Within HSE, Ca2Ta2O7 in Fd-3m (+1% biaxial strain in the (001) plane) is found to have a density of 6.385 g/cc, a mean nearest-neighbour distance of 2.057 Å, a shortest Ta–neighbor distance in the first coordination shell of 1.975 Å, a maximum distance from Ta to its first-shell neighbors of 1.985 Å and an ε⊥ (normal to the (001) plane) of -0.693 %.

NbSiTiO<sub>x</sub> glass (Nb:Si:Ti = 44:34:22) was studied in r2SCAN+rVV10 (remark: a learned potential made the glass), where its density equals 3.476 g/cc, its elastic modulus equals 68.092 GPa, its ⟨CN_cation⟩ equals 4.921, its mean bond length ⟨d⟩ equals 1.842 Å and its energy of formation ΔEf equals -2.951 eV per atom.

Within r²SCAN, Sr2LaPtO6 in P21/c is found to have a density of 6.79 g/cc.

Within r²SCAN, CsZr2As3 in R-3m is found to have a density of 5.70 g/cc, a decomposition energy ΔEd (compound minus competing phases) of 190 meV atom⁻¹, a cohesive energy per atom of 4.34 eV per atom and an electronic density of states at the Fermi level N(EF) of 0.17 per eV per atom.

amorphous Al0.45Hf0.38La0.17O1.69 was studied in r2SCAN+rVV10 (remark: a learned potential made the glass), where its density equals 6.377 g/cc, its elastic modulus equals 127 GPa, its ⟨CN_cation⟩ equals 5.61, its mean bond length ⟨d⟩ equals 2.082 Å and its energy of formation ΔEf equals -3.52 eV per atom.

Ruddlesden-Popper Sr3Fe2O7 was studied in r²SCAN, where its density equals 5.48 g/cc, its decomposition energy ΔEd (compound minus competing phases) equals 1 meV atom⁻¹, its cohesive energy per atom equals 5.30 eV per atom and its electronic density of states at the Fermi level N(EF) equals 0.12 per eV per atom.

CaMg2Zr3N6 in P-3m1 was studied in r²SCAN, where its density equals 5.12 g/cc, its decomposition energy ΔEd (compound minus competing phases) equals 15 meV atom⁻¹ and its cohesive energy per atom equals 5.92 eV per atom.

Within r²SCAN, CaCoCrWSe6 in P1 is found to have a density of 6.06 g/cc, a decomposition energy ΔEd (compound minus competing phases) of 110 meV atom⁻¹, a cohesive energy per atom of 4.18 eV per atom and an electronic density of states at the Fermi level N(EF) of 0.17 per eV per atom.

Within r2SCAN+rVV10, NaNbSe2 in P63/mmc is found to have a density of 5.64 g/cc, a decomposition energy ΔEd (compound minus competing phases) of -41 meV atom⁻¹ and a cohesive energy per atom of 4.53 eV per atom.

Within r²SCAN, RePt3 in R-3m is found to have a density of 21.21 g/cc, a decomposition energy ΔEd (compound minus competing phases) of 61 meV atom⁻¹, a cohesive energy per atom of 6.23 eV per atom and an electronic density of states at the Fermi level N(EF) of 1.06 per eV per atom.

Within r2SCAN+rVV10, TlGaAl2As4 in Pmn21 is found to have a density of 5.38 g/cc, a decomposition energy ΔEd (compound minus competing phases) of 45 meV atom⁻¹ and a cohesive energy per atom of 3.51 eV per atom.

Th3Ge2 in P4/mbm was studied in r²SCAN, where its density equals 10.48 g/cc, its decomposition energy ΔEd (compound minus competing phases) equals -2 meV atom⁻¹, its cohesive energy per atom equals 5.86 eV per atom and its electronic density of states at the Fermi level N(EF) equals 0.82 per eV per atom. Experiment gives it a density of 10.54 g/cm³ (Th3Si2 type, X-ray).

V6WMo in P4/mmm was studied in r²SCAN, where its density equals 8.72 g/cc.

Ti3WN6 in Fdd2 was studied in r²SCAN, where its density equals 6.12 g/cc and its cohesive energy per atom equals 6.21 eV per atom.

Ti3TaO7 in C2221 was studied in GGA-PBEsol, where its density equals 6.345 g/cc, its mean nearest-neighbour distance equals 1.976 Å, its unit-cell edge length a equals 7.392 Å, its cell parameter along the b axis equals 9.905 Å, its lattice parameter c equals 6.241 Å and its average Ti-site bond length (first coordination sphere) equals 2.152 Å.

Within r²SCAN, Ti0.3Cu0.2Ni0.2Nb0.15Zr0.15 glass (remark: a learned potential made the glass) is found to have a density of 7.02 g/cc.

Within vdW-DF-cx, ZrBi in Cmcm is found to have a density of 10.12 g/cc, a decomposition energy ΔEd (compound minus competing phases) of 13 meV atom⁻¹ and an electronic density of states at the Fermi level N(EF) of 0.62 per eV per atom.

amorphous Te0.59Si0.22Ge0.19 was studied in r2SCAN+rVV10 (remark: a learned potential made the glass), where its density equals 4.731 g/cc, its elastic modulus equals 21.695 GPa, its average number of nearest neighbors per atom equals 2.820, its mean bond length ⟨d⟩ equals 2.590 Å and its energy of formation ΔEf equals 0.038 eV per atom.

Within r²SCAN, SrV4S8 in R3m is found to have a density of 3.50 g/cc, a decomposition energy ΔEd (compound minus competing phases) of 151 meV atom⁻¹ and a cohesive energy per atom of 4.58 eV per atom.

Within r²SCAN, BaSr5Se2Te4 in C2/m is found to have a density of 4.734 g/cc, a mean nearest-neighbour distance of 3.261 Å, a unit-cell edge length a of 8.111 Å, a cell parameter along the b axis of 14.08 Å, a lattice parameter c of 8.109 Å and a lattice angle β of the conventional cell of 109.6 degrees.

amorphous Se0.76Sb0.17Ga0.07 was studied in r2SCAN+rVV10, where its density equals 4.785 g/cc, its elastic modulus equals 17.330 GPa, its mean bond length ⟨d⟩ equals 2.510 Å and its energy of formation ΔEf equals -0.137 eV per atom.

Na15Sn4ReO18F2 in P-1 was studied in r2SCAN+rVV10, where its density equals 4.66 g/cc, its decomposition energy ΔEd (compound minus competing phases) equals 19 meV atom⁻¹ and its cohesive energy per atom equals 4.35 eV per atom.

Within r2SCAN+rVV10, amorphous Ti0.51La0.3Ba0.12Zr0.07O1.73 (remark: a learned potential made the glass) is found to have a density of 5.056 g/cc, an elastic modulus of 90.958 GPa, a ⟨CN_cation⟩ of 6.372, a mean bond length ⟨d⟩ of 2.283 Å and an energy of formation ΔEf of -3.534 eV per atom.

amorphous B54Mg46 oxynitride with 21% N was studied in r2SCAN+rVV10 (remark: a learned potential made the glass), where its density equals 2.557 g/cc, its elastic modulus equals 90.966 GPa, its ⟨CN_cation⟩ equals 3.957, its mean bond length ⟨d⟩ equals 1.787 Å and its energy of formation ΔEf equals -2.363 eV per atom.

Within GGA-PBEsol, HfTa2N4H2 in R-3m is found to have a density of 11.48 g/cc and a decomposition energy ΔEd (compound minus competing phases) of 23 meV atom⁻¹.

Within r2SCAN+U, Rb3FeO3 in C2/m is found to have a density of 4.23 g/cc and a decomposition energy ΔEd (compound minus competing phases) of -1 meV atom⁻¹.

Within r²SCAN, RbLiMn2As2 in P4/nmm is found to have a density of 4.34 g/cc, a decomposition energy ΔEd (compound minus competing phases) of 6 meV atom⁻¹ and a cohesive energy per atom of 3.10 eV per atom.

Within r²SCAN, YAu2SnAl in P4/nmm is found to have a density of 9.816 g/cc, a mean nearest-neighbour distance of 2.756 Å, a unit-cell edge length a of 4.348 Å, a lattice parameter c of 11.25 Å and an avg. NN distance at the Sn site (5 neighbors) of 2.714 Å.

Within r²SCAN, Sr4O2(SO4)S in P1 is found to have a density of 3.91 g/cc, a decomposition energy ΔEd (compound minus competing phases) of 112 meV atom⁻¹ and a cohesive energy per atom of 5.01 eV per atom.

Within r²SCAN, LiTi2TaN4 in Pmma is found to have a density of 7.41 g/cc, a decomposition energy ΔEd (compound minus competing phases) of 28 meV atom⁻¹, a cohesive energy per atom of 6.35 eV per atom and an electronic density of states at the Fermi level N(EF) of 0.23 per eV per atom.

amorphous Se0.61Ge0.21Sb0.18 was studied in a learned potential, where its density equals 4.618 g/cc, its total atom concentration equals 32.584 atoms/nm³ and its average number of nearest neighbors per atom equals 2.687.

α-strontium aluminate (ISPIN = 1) was studied in r2SCAN+rVV10, where its density equals 3.60 g/cc and its cohesive energy per atom equals 6.33 eV per atom.